DFT results

[evGW0 from r²SCAN] HgZn2S3 (Imm2): least direct gap by evGW0 = 2.36 eV
[evGW0 from PBE] BaLiP7 (R3m): least direct gap by evGW0 = 2.69 eV
[evGW0 from r²SCAN] TlSe3Cl (P2): least direct gap by evGW0 = 3.16 eV
[evGW0 from r²SCAN] chalcopyrite P2SnZn: least direct gap by evGW0 = 1.80 eV; vs experimental value: band gap 1.66 eV (chalcopyrite, at Γ)
[evGW0 from r²SCAN] α-quartz GeO2: least direct gap by evGW0 = 7.17 eV; vs experimental value: band gap 6.6 eV (hexagonal, quartz type)
[evGW0 from r²SCAN] vacancy-ordered double perovskite Rb2TeCl6 (Fm-3m): least direct gap by evGW0 = 4.81 eV
[evGW0 from r²SCAN] Al2MgO4 spinel: least direct gap by evGW0 = 9.07 eV
[evGW0 from r²SCAN] Cs3O4P (P21/m): least direct gap by evGW0 = 6.86 eV
[evGW0 from r²SCAN] monoclinic InNbO4: least direct gap by evGW0 = 5.42 eV
[evGW0 from r²SCAN] BaITe (P21/c): least direct gap by evGW0 = 2.12 eV
[evGW0 from r²SCAN] La2PbS4 (I-42d): least direct gap by evGW0 = 4.03 eV